Task: estimate the DFT (r2SCAN) result for HfCuGa [P-6m2].
Answer: Hf 5d partial density of states at the Fermi level per eV per Hf atom 0.39, Cu 3d partial density of states at the Fermi level per eV per Cu atom 0.075, Ga 4s partial density of states at the Fermi level per eV per Ga atom 0.004 and Ga 4p partial density of states at the Fermi level per eV per Ga atom 0.10

Q: What does DFT (r2SCAN) give for GdNpRu2 [P4/mmm]?
A: The Gd 5d partial density of states at the Fermi level per eV per Gd atom is 0.41, the Gd 4f partial density of states at the Fermi level per eV per Gd atom is 0.027, the Np 6d partial density of states at the Fermi level per eV per Np atom is 0.20, the Np 5f partial density of states at the Fermi level per eV per Np atom is 1.32 and the Ru 4d partial density of states at the Fermi level per eV per Ru atom is 0.55.

Q: What does r2SCAN+rVV10 give for ZrSnSe4 [Pmn21]?
A: The Zr 4d partial density of states at the Fermi level per eV per Zr atom is 0.099, the Sn 5s partial density of states at the Fermi level per eV per Sn atom is 0.086, the Sn 5p partial density of states at the Fermi level per eV per Sn atom is 0.007 and the Se 4p partial density of states at the Fermi level per eV per Se atom is 0.18.

Q: What does DFT (r2SCAN) give for Sr2Pd2In [Fdd2]?
A: The Sr 4d partial density of states at the Fermi level per eV per Sr atom is 0.41, the Pd 4d partial density of states at the Fermi level per eV per Pd atom is 0.22, the In 5s partial density of states at the Fermi level per eV per In atom is 0.035 and the In 5p partial density of states at the Fermi level per eV per In atom is 1.20.

Task: estimate the r2SCAN+rVV10 result for Ba8Pt3Cu [R-3m].
Answer: Ba 5d partial density of states at the Fermi level per eV per Ba atom 0.69, Pt 5d partial density of states at the Fermi level per eV per Pt atom 0.043 and Cu 3d partial density of states at the Fermi level per eV per Cu atom 0.018

Task: estimate the DFT (r2SCAN) result for La3Pd [Pnma].
Answer: La 5d partial density of states at the Fermi level per eV per La atom 0.97, La 4f partial density of states at the Fermi level per eV per La atom 0.10 and Pd 4d partial density of states at the Fermi level per eV per Pd atom 0.11

Q: What does DFT (r2SCAN) give for Au2GaBi [C2/m]?
A: The Au 5d partial density of states at the Fermi level per eV per Au atom is 0.091, the Ga 4s partial density of states at the Fermi level per eV per Ga atom is 0.10, the Ga 4p partial density of states at the Fermi level per eV per Ga atom is 0.43, the Bi 6s partial density of states at the Fermi level per eV per Bi atom is 0.029 and the Bi 6p partial density of states at the Fermi level per eV per Bi atom is 0.61.

Q: What does DFT (r2SCAN) give for Ca2TiPt4Si3 [P-4m2]?
A: The Ca 3d partial density of states at the Fermi level per eV per Ca atom is 0.36, the Ti 3d partial density of states at the Fermi level per eV per Ti atom is 1.56, the Pt 5d partial density of states at the Fermi level per eV per Pt atom is 0.43 and the Si 3p partial density of states at the Fermi level per eV per Si atom is 0.49.

Q: What does DFT (r2SCAN) give for LuFe2 [P63/mmc]?
A: The Lu 5d partial density of states at the Fermi level per eV per Lu atom is 0.77, the Lu 4f partial density of states at the Fermi level per eV per Lu atom is 0.006 and the Fe 3d partial density of states at the Fermi level per eV per Fe atom is 0.79.

Q: What does DFT (r2SCAN) give for Zr2RhZn2In6 [P4/mmm]?
A: The Zr 4d partial density of states at the Fermi level per eV per Zr atom is 0.70, the Rh 4d partial density of states at the Fermi level per eV per Rh atom is 0.42, the Zn 3d partial density of states at the Fermi level per eV per Zn atom is 0.009, the In 5s partial density of states at the Fermi level per eV per In atom is 0.023 and the In 5p partial density of states at the Fermi level per eV per In atom is 0.19.

Task: estimate the DFT (r2SCAN) result for CaY2Mg5 [I4/mmm].
Answer: Ca 3d partial density of states at the Fermi level per eV per Ca atom 1.02 and Y 4d partial density of states at the Fermi level per eV per Y atom 1.16

Task: estimate the r2SCAN+rVV10 result for CsTlPbBi2 [I-4m2].
Answer: Tl 6s partial density of states at the Fermi level per eV per Tl atom 0.054, Tl 6p partial density of states at the Fermi level per eV per Tl atom 0.14, Pb 6s partial density of states at the Fermi level per eV per Pb atom 0.090, Pb 6p partial density of states at the Fermi level per eV per Pb atom 0.33, Bi 6s partial density of states at the Fermi level per eV per Bi atom 0.037 and Bi 6p partial density of states at the Fermi level per eV per Bi atom 0.32

Q: What does DFT (r2SCAN) give for Sc2FeCuC [P4/mmm]?
A: The Sc 3d partial density of states at the Fermi level per eV per Sc atom is 0.38, the Fe 3d partial density of states at the Fermi level per eV per Fe atom is 0.29, the Cu 3d partial density of states at the Fermi level per eV per Cu atom is 0.065 and the C 2p partial density of states at the Fermi level per eV per C atom is 0.039.

Task: estimate the DFT (r2SCAN) result for La2Pd9Sn4 [P-3m1].
Answer: La 5d partial density of states at the Fermi level per eV per La atom 0.73, La 4f partial density of states at the Fermi level per eV per La atom 0.064, Pd 4d partial density of states at the Fermi level per eV per Pd atom 0.28, Sn 5s partial density of states at the Fermi level per eV per Sn atom 0.056 and Sn 5p partial density of states at the Fermi level per eV per Sn atom 0.55

Task: estimate the DFT (r2SCAN) result for LaFe2Ga [Pmma].
Answer: La 5d partial density of states at the Fermi level per eV per La atom 0.61, La 4f partial density of states at the Fermi level per eV per La atom 0.086, Fe 3d partial density of states at the Fermi level per eV per Fe atom 0.47, Ga 4s partial density of states at the Fermi level per eV per Ga atom 0.038 and Ga 4p partial density of states at the Fermi level per eV per Ga atom 0.37

Task: estimate the DFT (r2SCAN) result for Ta2NbMo5 [I4/mmm].
Answer: Ta 5d partial density of states at the Fermi level per eV per Ta atom 0.33, Nb 4d partial density of states at the Fermi level per eV per Nb atom 0.31 and Mo 4d partial density of states at the Fermi level per eV per Mo atom 0.46

Task: estimate the DFT (r2SCAN) result for V2Co3Pt4 [C2/m].
Answer: V 3d partial density of states at the Fermi level per eV per V atom 1.15, Co 3d partial density of states at the Fermi level per eV per Co atom 0.92 and Pt 5d partial density of states at the Fermi level per eV per Pt atom 0.31

Task: estimate the DFT (r2SCAN) result for Cs2Cu3ZnF12 [R-3m].
Answer: Cu 3d partial density of states at the Fermi level per eV per Cu atom 0.90, Zn 3d partial density of states at the Fermi level per eV per Zn atom 0.004 and F 2p partial density of states at the Fermi level per eV per F atom 0.12

Q: What does DFT (r2SCAN) give for VPd12Ag3 [P4/mmm]?
A: The V 3d partial density of states at the Fermi level per eV per V atom is 1.53, the Pd 4d partial density of states at the Fermi level per eV per Pd atom is 1.16 and the Ag 4d partial density of states at the Fermi level per eV per Ag atom is 0.089.

Q: What does DFT (r2SCAN) give for La2MgS3 [P-3m1]?
A: The La 5d partial density of states at the Fermi level per eV per La atom is 0.58, the La 4f partial density of states at the Fermi level per eV per La atom is 0.13 and the S 3p partial density of states at the Fermi level per eV per S atom is 0.031.

Q: What does DFT (r2SCAN) give for PtAlRhO6 [P-31c]?
A: The Pt 5d partial density of states at the Fermi level per eV per Pt atom is 0.27, the Al 3p partial density of states at the Fermi level per eV per Al atom is 0.008, the Rh 4d partial density of states at the Fermi level per eV per Rh atom is 0.39 and the O 2p partial density of states at the Fermi level per eV per O atom is 0.20.

Q: What does r2SCAN+rVV10 give for Sr4AuBi2Sb2 [C2/m]?
A: The Sr 4d partial density of states at the Fermi level per eV per Sr atom is 0.048, the Au 5d partial density of states at the Fermi level per eV per Au atom is 0.004, the Bi 6s partial density of states at the Fermi level per eV per Bi atom is 0.019, the Bi 6p partial density of states at the Fermi level per eV per Bi atom is 0.21, the Sb 5s partial density of states at the Fermi level per eV per Sb atom is 0.003 and the Sb 5p partial density of states at the Fermi level per eV per Sb atom is 0.030.

Task: estimate the DFT (r2SCAN) result for Ca2Rh2Ga3Sn [Cm].
Answer: Ca 3d partial density of states at the Fermi level per eV per Ca atom 0.30, Rh 4d partial density of states at the Fermi level per eV per Rh atom 0.47, Ga 4s partial density of states at the Fermi level per eV per Ga atom 0.052, Ga 4p partial density of states at the Fermi level per eV per Ga atom 0.43, Sn 5s partial density of states at the Fermi level per eV per Sn atom 0.049 and Sn 5p partial density of states at the Fermi level per eV per Sn atom 0.42

Q: What does DFT (r2SCAN) give for Ce2Pd21Si6 [Fm-3m]?
A: The Ce 5d partial density of states at the Fermi level per eV per Ce atom is 0.34, the Ce 4f partial density of states at the Fermi level per eV per Ce atom is 2.07, the Pd 4d partial density of states at the Fermi level per eV per Pd atom is 0.27 and the Si 3p partial density of states at the Fermi level per eV per Si atom is 0.51.

Q: What does DFT (r2SCAN) give for HfNiP [P-6m2]?
A: The Hf 5d partial density of states at the Fermi level per eV per Hf atom is 0.97, the Ni 3d partial density of states at the Fermi level per eV per Ni atom is 0.44 and the P 3p partial density of states at the Fermi level per eV per P atom is 0.081.

Task: estimate the DFT (r2SCAN) result for La2AuIn2 [C2/m].
Answer: La 5d partial density of states at the Fermi level per eV per La atom 0.87, La 4f partial density of states at the Fermi level per eV per La atom 0.10, Au 5d partial density of states at the Fermi level per eV per Au atom 0.087, In 5s partial density of states at the Fermi level per eV per In atom 0.023 and In 5p partial density of states at the Fermi level per eV per In atom 0.65

Q: What does DFT (r2SCAN) give for La7RhPt4 [Cm]?
A: The La 5d partial density of states at the Fermi level per eV per La atom is 0.80, the La 4f partial density of states at the Fermi level per eV per La atom is 0.090, the Rh 4d partial density of states at the Fermi level per eV per Rh atom is 0.11 and the Pt 5d partial density of states at the Fermi level per eV per Pt atom is 0.072.

Task: estimate the DFT (r2SCAN) result for La4CuIn12 [Im-3m].
Answer: La 5d partial density of states at the Fermi level per eV per La atom 0.53, La 4f partial density of states at the Fermi level per eV per La atom 0.14, Cu 3d partial density of states at the Fermi level per eV per Cu atom 0.12, In 5s partial density of states at the Fermi level per eV per In atom 0.089 and In 5p partial density of states at the Fermi level per eV per In atom 0.25

Q: What does DFT (r2SCAN) give for AuTi3N2 [P63/mmc]?
A: The Au 5d partial density of states at the Fermi level per eV per Au atom is 0.24, the Ti 3d partial density of states at the Fermi level per eV per Ti atom is 0.96 and the N 2p partial density of states at the Fermi level per eV per N atom is 0.13.

Task: estimate the DFT (r2SCAN) result for Sr3Ni2Ir7 [R-3m].
Answer: Sr 4d partial density of states at the Fermi level per eV per Sr atom 0.13, Ni 3d partial density of states at the Fermi level per eV per Ni atom 0.87 and Ir 5d partial density of states at the Fermi level per eV per Ir atom 1.00

Q: What does DFT (r2SCAN) give for V8Al3 [C2/m]?
A: The V 3d partial density of states at the Fermi level per eV per V atom is 1.01 and the Al 3p partial density of states at the Fermi level per eV per Al atom is 0.17.

Task: estimate the DFT (r2SCAN) result for Ca3Zn2Ge4 [C2/m].
Answer: Ca 3d partial density of states at the Fermi level per eV per Ca atom 0.15, Zn 3d partial density of states at the Fermi level per eV per Zn atom 0.007, Ge 4s partial density of states at the Fermi level per eV per Ge atom 0.029 and Ge 4p partial density of states at the Fermi level per eV per Ge atom 0.20